Simulation summary

Ca<sub>4</sub>Bi<sub>2</sub>O in I4/mmm was studied in r²SCAN+rVV10, where its centroid of the Ca-projected phonon DOS equals 172 cm⁻¹, its centroid of the Bi-projected phonon DOS equals 76 cm⁻¹ and its centroid of the O-projected phonon DOS equals 291 cm⁻¹. Within DFT (r2SCAN), L12 Mn<sub>3</sub>Sb in Pm-3m is found to have a centroid of the Mn-projected phonon DOS of 152 cm⁻¹ and a centroid of the Sb-projected phonon DOS of 128 cm⁻¹. Within r²SCAN+U, SrFeF4 in I4/mcm is found to have a centroid of the Sr-projected phonon DOS of 148 cm⁻¹, a centroid of the Fe-projected phonon DOS of 198 cm⁻¹ and a centroid of the F-projected phonon DOS of 255 cm⁻¹. ZnAl<sub>2</sub>Te<sub>2</sub>Se<sub>2</sub> in C2 was studied in r²SCAN+rVV10, where its centroid of the Zn-projected phonon DOS equals 136 cm⁻¹, its centroid of the Al-projected phonon DOS equals 298 cm⁻¹, its centroid of the Te-projected phonon DOS equals 111 cm⁻¹ and its centroid of the Se-projected phonon DOS equals 144 cm⁻¹. Within r²SCAN+rVV10, AgMn<sub>2</sub>GeTe<sub>4</sub> in I-42m is found to have a centroid of the Ag-projected phonon DOS of 77 cm⁻¹, a centroid of the Mn-projected phonon DOS of 154 cm⁻¹, a centroid of the Ge-projected phonon DOS of 153 cm⁻¹ and a centroid of the Te-projected phonon DOS of 96 cm⁻¹. ZnCr<sub>2</sub>Te<sub>4</sub> in Fd-3m was studied in r²SCAN+rVV10, where its centroid of the phonon DOS equals 146 cm⁻¹, its Debye temperature from the mean phonon frequency equals 281 K, its width of the largest phonon bandgap equals 29 cm⁻¹, its zero-point energy equals 27.2 meV atom⁻¹ and its specific isochoric heat capacity c<sub>v</sub> at T = 298 K equals 0.245 J g⁻¹ K⁻¹. Cu<sub>2</sub>HgSiTe<sub>2</sub>S<sub>2</sub> in C2 was studied in DFT (r2SCAN), where its centroid of the Cu-projected phonon DOS equals 111 cm⁻¹, its centroid of the Hg-projected phonon DOS equals 58 cm⁻¹, its centroid of the Si-projected phonon DOS equals 337 cm⁻¹, its centroid of the Te-projected phonon DOS equals 118 cm⁻¹ and its centroid of the S-projected phonon DOS equals 255 cm⁻¹. Within DFT (r2SCAN), La<sub>2</sub>ScSbO<sub>7</sub> in Imma is found to have a centroid of the La-projected phonon DOS of 135 cm⁻¹, a centroid of the Sc-projected phonon DOS of 269 cm⁻¹, a centroid of the Sb-projected phonon DOS of 240 cm⁻¹ and a centroid of the O-projected phonon DOS of 408 cm⁻¹. Within DFT (r2SCAN), Zr(C<sub>2</sub>O<sub>4</sub>)(OH)<sub>2</sub> in C2/c is found to have a centroid of the Zr-projected phonon DOS of 232 cm⁻¹, a centroid of the H-projected phonon DOS of 1649 cm⁻¹, a centroid of the C-projected phonon DOS of 981 cm⁻¹ and a centroid of the O-projected phonon DOS of 506 cm⁻¹. Cs<sub>2</sub>CuBr<sub>4</sub> in Pnma was studied in r²SCAN+rVV10, where its centroid of the Cs-projected phonon DOS equals 51 cm⁻¹, its centroid of the Cu-projected phonon DOS equals 154 cm⁻¹ and its centroid of the Br-projected phonon DOS equals 86 cm⁻¹. SiSeS in Ima2 was studied in r²SCAN+rVV10, where its centroid of the Si-projected phonon DOS equals 381 cm⁻¹, its centroid of the Se-projected phonon DOS equals 143 cm⁻¹ and its centroid of the S-projected phonon DOS equals 253 cm⁻¹. CuSnF6 in P-1 was studied in DFT (r2SCAN), where its centroid of the Cu-projected phonon DOS equals 212 cm⁻¹, its centroid of the Sn-projected phonon DOS equals 217 cm⁻¹ and its centroid of the F-projected phonon DOS equals 302 cm⁻¹. CaSnRuO<sub>6</sub> in P-31c was studied in DFT (r2SCAN), where its centroid of the phonon DOS equals 348 cm⁻¹, its Debye temperature from the mean phonon frequency equals 668 K, its width of the largest phonon bandgap equals 27 cm⁻¹, its zero-point energy equals 64.7 meV atom⁻¹ and its specific isochoric heat capacity c<sub>v</sub> at T = 298 K equals 0.487 J g⁻¹ K⁻¹. Within r²SCAN+rVV10, Cs2AgAuCl6 in I4/mmm is found to have a centroid of the Cs-projected phonon DOS of 50 cm⁻¹, a centroid of the Ag-projected phonon DOS of 101 cm⁻¹, a centroid of the Au-projected phonon DOS of 111 cm⁻¹ and a centroid of the Cl-projected phonon DOS of 155 cm⁻¹. C6H14N4 in C2/c was studied in r²SCAN+rVV10, where its centroid of the C-projected phonon DOS equals 794 cm⁻¹, its centroid of the H-projected phonon DOS equals 1648 cm⁻¹ and its centroid of the N-projected phonon DOS equals 704 cm⁻¹. Within r²SCAN+U, Ag<sub>6</sub>CoF<sub>12</sub> in P-1 is found to have a centroid of the Ag-projected phonon DOS of 111 cm⁻¹, a centroid of the Co-projected phonon DOS of 267 cm⁻¹ and a centroid of the F-projected phonon DOS of 222 cm⁻¹.